{"formula": "monoclinic MnNi2Se4", "sg": "C2/m, #12", "xc": "r2SCAN", "average volume of nickel atoms by Bader partitioning [Å³]": 10.9, "average volume of manganese atoms by Bader partitioning [Å³]": 11.0, "average volume of selenium atoms by Bader partitioning [Å³]": 23.8}
{"formula": "monoclinic MnO8Se2", "sg": "C2/m, #12", "xc": "r2SCAN+rVV10", "average volume of manganese atoms by Bader partitioning [Å³]": 7.0, "average volume of selenium atoms by Bader partitioning [Å³]": 8.7, "average volume of oxygen atoms by Bader partitioning [Å³]": 15.3}
{"formula": "monoclinic CsP2S7V", "sg": "C2, #5", "xc": "r2SCAN", "average volume of cesium atoms by Bader partitioning [Å³]": 39.1, "average volume of vanadium atoms by Bader partitioning [Å³]": 10.0, "average volume of phosphorus atoms by Bader partitioning [Å³]": 10.3, "average volume of sulfur atoms by Bader partitioning [Å³]": 30.5}
{"formula": "CuCo5S8", "sg": "F-43m", "xc": "r2SCAN", "average volume of copper atoms by Bader partitioning [Å³]": 13.2, "average volume of cobalt atoms by Bader partitioning [Å³]": 9.7, "average volume of sulfur atoms by Bader partitioning [Å³]": 18.5}
{"formula": "tetragonal GaSe4Th5", "sg": "I4/m, #87", "xc": "r2SCAN+rVV10", "average volume of gallium atoms by Bader partitioning [Å³]": 29.4, "average volume of thorium atoms by Bader partitioning [Å³]": 24.6, "average volume of selenium atoms by Bader partitioning [Å³]": 28.3}
{"formula": "LiBa4W2N7", "sg": "P2/c", "xc": "r2SCAN", "average volume of lithium atoms by Bader partitioning [Å³]": 3.4, "average volume of barium atoms by Bader partitioning [Å³]": 25.4, "average volume of tungsten atoms by Bader partitioning [Å³]": 12.6, "average volume of nitrogen atoms by Bader partitioning [Å³]": 18.5}
{"formula": "rhombohedral V6Zn7", "sg": "R-3m, #166", "xc": "r2SCAN", "average volume of vanadium atoms by Bader partitioning [Å³]": 13.1, "average volume of zinc atoms by Bader partitioning [Å³]": 14.3}
{"formula": "rhombohedral CaMg2Sr4", "sg": "R-3m, #166", "xc": "r2SCAN", "average volume of strontium atoms by Bader partitioning [Å³]": 32.8, "average volume of calcium atoms by Bader partitioning [Å³]": 24.3, "average volume of magnesium atoms by Bader partitioning [Å³]": 72.4}
{"formula": "BaCu6Al12", "sg": "R-3m", "xc": "r2SCAN", "average volume of barium atoms by Bader partitioning [Å³]": 28.8, "average volume of copper atoms by Bader partitioning [Å³]": 27.6, "average volume of aluminum atoms by Bader partitioning [Å³]": 11.0}
{"formula": "rhombohedral Ac3K4PaSe8", "sg": "R-3m, #166", "xc": "r2SCAN+rVV10", "average volume of potassium atoms by Bader partitioning [Å³]": 22.0, "average volume of actinium atoms by Bader partitioning [Å³]": 26.2, "average volume of protactinium atoms by Bader partitioning [Å³]": 23.5, "average volume of selenium atoms by Bader partitioning [Å³]": 42.1}
{"formula": "tetragonal KPb", "sg": "I41/acd, #142", "xc": "r2SCAN", "average volume of potassium atoms by Bader partitioning [Å³]": 26.7, "average volume of lead atoms by Bader partitioning [Å³]": 53.5}
{"formula": "Sb3Te", "sg": "R-3m", "xc": "r2SCAN+rVV10", "average volume of antimony atoms by Bader partitioning [Å³]": 28.9, "average volume of tellurium atoms by Bader partitioning [Å³]": 32.7}
{"formula": "rhombohedral AgMg4Rh2", "sg": "R-3m, #166", "xc": "r2SCAN", "average volume of magnesium atoms by Bader partitioning [Å³]": 6.6, "average volume of rhodium atoms by Bader partitioning [Å³]": 36.4, "average volume of silver atoms by Bader partitioning [Å³]": 22.6}
{"formula": "tetragonal Ge2PtRuY", "sg": "I-4m2, #119", "xc": "r2SCAN", "average volume of yttrium atoms by Bader partitioning [Å³]": 15.5, "average volume of ruthenium atoms by Bader partitioning [Å³]": 18.5, "average volume of platinum atoms by Bader partitioning [Å³]": 21.4, "average volume of germanium atoms by Bader partitioning [Å³]": 16.6}
{"formula": "orthorhombic Hf6In5Mo", "sg": "Cmmm, #65", "xc": "r2SCAN", "average volume of hafnium atoms by Bader partitioning [Å³]": 17.8, "average volume of molybdenum atoms by Bader partitioning [Å³]": 22.9, "average volume of indium atoms by Bader partitioning [Å³]": 24.2}
{"formula": "tetragonal Ag6CaGa2", "sg": "P4/mmm, #123", "xc": "r2SCAN", "average volume of calcium atoms by Bader partitioning [Å³]": 14.7, "average volume of silver atoms by Bader partitioning [Å³]": 19.2, "average volume of gallium atoms by Bader partitioning [Å³]": 20.3}